Simulation summary

When ScRbO$_2$ in No. 194 is calculated with DFT-HSE06, the theoretical min. direct gap is 5.56 eV and the theoretical band gap with SOC is 5.08 eV. When C$_2$H$_8$Mn$_2$N$_2$Se$_2$ in No. 61 is calculated with DFT-HSE06, the theoretical min. direct gap is 3.99 eV. When Y$_2$Tl$_3$SbS$_6$ in No. 12 is calculated with DFT-HSE06, the theoretical min. direct gap is 1.77 eV, the theoretical band gap with SOC is 1.31 eV and the theoretical minimum direct band gap with spin-orbit coupling is 1.64 eV. We ran DFT-r2SCAN on MgSeO3 in Pnma and found that its theoretical min. direct gap is 4.97 eV. When C6H12CaMnO12 in C2/c is calculated with r²SCAN+U+rVV10, the theoretical min. direct gap is 3.30 eV. When Pr3SbSe3 in I4132 is calculated with DFT-HSE06 (remark: 4f levels left out), the theoretical min. direct gap is 0.80 eV and the theoretical band gap with SOC is 0.62 eV. When Ca$_4$Si$_3$O$_{11}$H$_2$ in No. 40 is calculated with DFT-HSE06, the theoretical min. direct gap is 6.60 eV and the theoretical band gap with SOC is 6.60 eV. When rhombohedral NdOF is calculated with DFT-HSE06 (remark: 4f levels left out), the theoretical min. direct gap is 6.03 eV. We ran DFT-HSE06 on BeNa$_2$S$_2$ in No. 72 and found that its theoretical min. direct gap is 4.81 eV and its theoretical band gap with SOC is 4.64 eV. When ordered Hg$_{0.25}$Zn$_{0.75}$Sb$_2$ in No. 4 is calculated with DFT-HSE06, the theoretical min. direct gap is 1.02 eV.